[PBEsol] monoclinic Fe7Ni3 (space group No. 12): energy of formation = 0.04 eV/atom
[r²SCAN] monoclinic TlEuOs2O8 (space group No. 15), Os-189 Mossbauer data: isomer shift against a source of ¹⁸⁹Ir (Os) = -1.07 mm/s
[r2SCAN with HSE06 band edges] Zn2Ti3O8 (space group P4332), interstitial O: transition level above valence band (+1/0) = 1.27 eV, transition level below conduction band (+1/0) = 3.14 eV, transition level above valence band (0/-2) = 2.91 eV, transition level below conduction band (0/-2) = 1.50 eV
[Boltzmann equation in PET-MAD, on a structure that the potential relaxed and DFT didn't] orthorhombic CsRb2InAs2 (space group No. 72), temperature: 300: share of the heat-carrying phonons' scattering that is by four-phonon collisions at 300 K by the Boltzmann equation in a learned potential = 23.0 %, free path beyond which half of the heat is carried at 300 K by the Boltzmann equation in a learned potential = 1.9 nm, lattice thermal conductivity along a at 300 K by the Boltzmann equation in a learned potential = 0.32 W/(m K), lattice thermal conductivity along b at 300 K by the Boltzmann equation in a learned potential = 0.26 W/(m K), lattice thermal conductivity along c at 300 K by the Boltzmann equation in a learned potential = 0.50 W/(m K)
[r2SCAN shifted to the HSE06 gap] Cs2Ba(SeO3)2 (space group R-3m): refractive index at 589 nm (across c) = 1.79, refractive index at 589 nm (along c) = 1.67
[r²SCAN] cubic Cu6ScO8I (space group No. 225): sizes of spin moments (with spin-orbit coupling, Cu) = 0.45 μB, net spin moment (with spin-orbit coupling) = 3.99 μB per formula unit
[r2SCAN+rVV10] monoclinic Ca2LaYSe4 (space group No. 10): shear modulus = 39.6 GPa, Young's modulus = 99.1 GPa, Poisson ratio = 0.25, density = 5.04 g/cm³, hydrostatic bulk modulus = 65.9 GPa, universal anisotropy index = 1.3
[r²SCAN] monoclinic LaPN2 (space group No. 15), at 300 K: median free path (heat carriers) = 27 nm, median speed (heat carriers) = 2.5 km/s, median lifetime (heat carriers) = 8.9 ps
[r2SCAN+rVV10] orthorhombic CdC10N2H8I2 (space group No. 65): hole mass (along c) = 0.30 m_e, hole mass (along b) = 11 m_e, hole mass (along a) = 19 m_e
[r²SCAN] cubic ScTiRe4 (space group No. 216): density = 13.93 g/cm³, mean distance to the nearest neighbour = 2.751 Å, lattice constant a = 7.364 Å, mean distance from Re to its 6 nearest neighbours = 2.603 Å
[r2SCAN with HSE06 band edges] monoclinic Cd2(SO4)(OH)2 (space group No. 15), vanadium-on-Cd substitution, in the growth that favours it most: formation energy with Fermi level at valence band top (charge +3) = -2.64 eV, formation energy with Fermi level at valence band top (charge +2) = -2.65 eV, formation energy with Fermi level at valence band top (charge +1) = -1.41 eV, formation energy with Fermi level at valence band top (charge 0) = 2.01 eV
[r2SCAN+rVV10] monoclinic La5Se5S (space group No. 12): elastic constant (C46) = -0.7 GPa
[r2SCAN+rVV10] C15H17BrN2O4 (space group P21): field gradient Vzz (Br) = 70.6 ×10²¹ V/m², field gradient's asymmetry (Br) = 0.02, quadrupole coupling size (Br) = 527 MHz, highest NQR line (Br) = 264 MHz
[r2SCAN+rVV10 with HSE06 band edges] 1T-TaS2–WSe2 monolayer interface (remark: this method failed a lab check: a barrier's change between two contacts, against spectra): electron barrier = 1.52 eV, hole barrier = 0.232 eV
[PET-OMat-S (machine-learned potential)] HfZr5N6 (space group P-62m): shear modulus (Hill average) = 105.1 GPa, Young's modulus (Hill average) = 269.9 GPa, elastic constant C11 = 332.2 GPa, elastic constant C12 = 164.2 GPa, elastic constant C13 = 108.5 GPa, elastic constant C33 = 458.7 GPa
[r²SCAN] tetragonal Li4SrN2 (space group No. 141), at 600 K: lattice thermal conductivity within one 100 nm grain (a) = 4.8 W/(m K), lattice thermal conductivity within one 100 nm grain (b) = 4.8 W/(m K), lattice thermal conductivity within one 100 nm grain (c) = 1.4 W/(m K)